Calculated properties

With r²SCAN, we obtain for BaSrGe [Pnma] a mean electron effective mass of 0.19 m_e.

Calculations on Sc4BaO6 [Cmcm] with r²SCAN yield a volume of 12.6 Å³/atom.

With r²SCAN, we obtain for Sc4CSe2S [P2/m] an absorption of a small sphere in water (400 to 700 nm) of 14 μm²/μm³ and an absorption of a small sphere in water (700 to 1350 nm) of 13 μm²/μm³.

With r2SCAN+rVV10, we obtain for VCu2Se4 [P-42m] a field gradient Vzz (Cu) of -1.10 ×10²¹ V/m², a field gradient's asymmetry (Cu) of 0.28, a quadrupole coupling size (Cu) of 5.87 MHz, a highest NQR line (Cu) of 2.97 MHz, a field gradient Vzz (V) of -0.66 ×10²¹ V/m² and a field gradient's asymmetry (V) of 0.00.

With r2SCAN+rVV10, we obtain for the Co (0001)–HfSiO4 (100) (zircon type) interface a spacing of 1.84 Å.

With r²SCAN, we obtain for BaSc2Pt9 [R-3m] a permittivity at 633 nm (ε1) of -9.1 and a permittivity at 633 nm (ε2) of 28.

With rev-vdW-DF2, we obtain for Zr3As4 [I-43d] a density of states within about 0.4 eV of the Fermi level of 0.269 states/eV per atom.

Calculations on CuB3SeS3 [C2/m] with r²SCAN yield a lattice thermal conductivity along a at 300 K by the Boltzmann equation in r2SCAN of 1.57 W/(m K), a lattice thermal conductivity along b at 300 K by the Boltzmann equation in r2SCAN of 5.57 W/(m K), a lattice thermal conductivity along c at 300 K by the Boltzmann equation in r2SCAN of 2.36 W/(m K), a free path beyond which half of the heat is carried at 300 K by the Boltzmann equation in r2SCAN of 12.4 nm, a mean lattice thermal conductivity with one isotope of each element at 300 K by the Boltzmann equation in r2SCAN of 3.31 W/(m K) and a share of the heat-carrying phonons' scattering that is by four-phonon collisions at 300 K by the Boltzmann equation in r2SCAN of 16.9 %.

With GGA-PBEsol, we obtain for Sn5In2Ti4Ge [Cm] a volume of 19.8 Å³/atom.

Calculations on C28H32B2N8O2S4U [P-1] with r2SCAN+rVV10 yield a mean Bader charge (S) of -0.18 e.

Calculations on PtCo2Fe [I4/mmm] with r²SCAN yield a states at the Fermi level of 0.71 per eV per atom.

With r2SCAN+rVV10, we obtain for Ge2TaNb3Te8 [P1] a bulk modulus of 39 GPa.